First-principles data

Crystal	Space group	Case	measured	Theory	Remark	Result
Tl2HgI4	I-42m	-	-	at 0 K, r2SCAN+rVV10	-	largest linear electro-optic coefficient at constant strain 14.75 pm/V; constant-strain EO figure of merit n³r in the most favorable direction 212.9 pm/V; maximum clamped n³r/ε (ε along the applied field) 8.59 pm/V
CuMnF5	P-1	-	-	hybrid DFT (HSE06)	-	Heyd–Scuseria–Ernzerhof (HSE06) energy gap E_g 2.55 eV
TiVGe	P4/nmm	-	-	DFT (r2SCAN)	-	magnetization M 0.00 μB per atom
TaNbGe2	P-6m2	-	-	rSCAN	-	calculated electronic band gap 0.00 eV
GeSiO4	Cmmm	Al on the Si site (Al_Si), 1 in 4	-	DFT (LDA)	-	calculated widest band gap in the vicinity of the Fermi level 2.866 eV; calculated E_LUMO − E_HOMO 0.000 eV
SmPaP2	R-3m	-	-	DFT (r2SCAN)	4f moments left out	magnetization M 0.00 μB per atom
B2 cobalt aluminide	Pm-3m	+2.25% biaxial strain in the (111) plane, other dimensions held	-	BLYP	-	density of states within about 0.2 eV of the Fermi energy 0.526 states/eV per atom; average Fermi velocity 2.843 10⁵ m/s; free-carrier plasma energy averaged over all directions 3.881 eV; free-carrier plasma energy in the ab plane 3.880 eV; free-carrier plasma energy in the c direction 3.885 eV; direction-averaged resistivity scaling figure of merit (ρ_0λ) 17.08 10⁻¹⁶ Ω m²
Ba2HfO4	Pnma	-	-	DFT (r2SCAN)	-	calculated density 5.73 g/cm3; formation energy with respect to competing phases 167 meV/atom; E_coh per atom 6.37 eV/atom
ZrPd2	I4/mmm	-	-	PET-OMAD-S (machine-learned potential)	-	lowest zone-center optical phonon frequency (negative if imaginary) 129.4 cm-1
ZrS3	P21/m	-	optical gap = 2.17 eV (monoclinic, single crystal, optical transmission)	r2SCAN+rVV10	-	calculated electronic band gap 1.44 eV
ScInN2	R3m	+1.5% uniaxial strain along [11-20]	-	DFT-PBEsol	-	calculated electronic band gap 1.20 eV
Li2CuTaO4	P2/c	-	-	DFT (r2SCAN)	-	magnetization M 0.00 μB per atom